ErAg₂In in Fm3̄m by PET-OMat-S (machine-learned potential) -> unit cell volume 336.0 Å³, number of formula units Z 4
RbCrF₆ in R3̄ by HSEsol -> unit cell volume (hexagonal axes) 370.7 Å³, number of atoms in the cell 24